1. L12 NiAu3: SevenNet-l3i5 (machine-learned potential) volume of the unit cell (4 atoms) 65.63 Å³
2. Cu4 S8 Si5 (space group I-4): HSE06 volume of the unit cell (Z = 2) 900.3 Å³
3. Ga16 Mn3 Sc4 (space group P4/mmm): PBE volume of the unit cell (Z = 1) 391.9 Å³
4. Ba1 S4 W1 (space group I41/a): rMS-RPBEl volume of the unit cell (24 atoms) 738.5 Å³
5. C1 Mo1 Ti1 (space group I41md): r2SCAN volume of the unit cell (12 atoms) 154.8 Å³
6. germanium monotelluride (space group Cmcm): vdW-DF-C09 (remark: doubtful: it relaxed to a cell whose proportions differ from the given one's by over 8%) volume of the unit cell 240.3 Å³, number of formula units Z 4
7. LaO2 (space group Immm): WC volume of the unit cell (12 atoms) 195.7 Å³, volume per atom 16.31 Å³
8. periclase (magnesia): LDA volume of the unit cell 73.09 Å³, number of atoms in the cell 8
9. Ge1 Pt4 Si3 (space group Pm): PW91 volume of the unit cell 127.7 Å³, number of formula units Z 1
10. Ga1 Mn1 Ni3 (space group Immm): r2SCAN volume of the unit cell 463.6 Å³, number of atoms in the cell 40
11. In5 Ni1 Y3 (space group P-62m): PET-OMat-S (machine-learned potential) volume of the unit cell (9 atoms) 214.9 Å³
12. Ga6 K1 (space group Pm-3m): N12 volume of the unit cell (7 atoms) 219.0 Å³